DFT results

Ca₂PbH₆ (P3̄m1) / PBE / cell volume (9 atoms) 126.3 Å³
AgZnInTe₃ (C222₁) / r2SCAN+rVV10 / cell volume (Z = 4) 757.7 Å³
PtAgSn₆ (R3̄) / PBEsol / cell volume (hexagonal axes, Z = 3) 588.2 Å³
Pb₄SSeTe₂ (I4/mmm) / r2SCAN / cell volume 1013 Å³ / number of formula units Z 4 / volume per atom 31.66 Å³